DFT results

Ibam SiS2(010) on F-43m GaAs(100) | r²SCAN+rVV10 | work of separation: 0.309 J/m² | shortest distance across: 3.08 Å | interface dipole: -0.673 eV
tetragonal KTl4F5 (I4/m) | r2SCAN | energy of formation: -2.06 eV/atom
Y3IrPd2Sn3 (P-62m) | r2SCAN | energy of formation: -0.98 eV/atom
hexagonal Sc2CSb (P63/mmc) | HISS | computed band gap: 0.00 eV
monoclinic MoSiO2(PO4) (P21/c) | r²SCAN+U+rVV10 | net moment: 0.00 μB/atom
non-crystalline Ga13Sb19Se68 | a learned potential | density: 4.948 g/cm³ | number density: 34.688 atoms/nm³
La2Au2Bi (P4/mbm) | r²SCAN+rVV10 | mean Bader charge (La): 1.56 e | mean Bader charge (Au): -1.22 e | mean Bader charge (Bi): -0.68 e
monoclinic Na2MnVSe4 (P2/m) | r2SCAN | resistivity times mean free path along worst axis: 145 ×10⁻¹⁶ Ω m² | spin polarisation of current: 100 %
orthorhombic ordered Ta0.5Nb0.5W3 (Cmmm) | BLYP | density of states within about 0.2 eV of the Fermi level: 0.430 states/eV per atom
Na3PaGe2S6 (C2/m) | r2SCAN | energy above hull: 47 meV/atom | cohesive energy: 4.11 eV/atom | density: 4.01 g/cm³ | formation energy with spin-orbit coupling: -1.194 eV/atom
Ru in place of Ni at the interface of NiSi(100) on Si(111), 1.3×10¹⁴ per cm² | r2SCAN (remark: an idealized interface; this method failed its lab check) | electron barrier: 0.38 eV | hole barrier: 0.39 eV
TiNiCuAl (P-3m1) | LDA | density of states within about 0.2 eV of the Fermi level: 0.556 states/eV per atom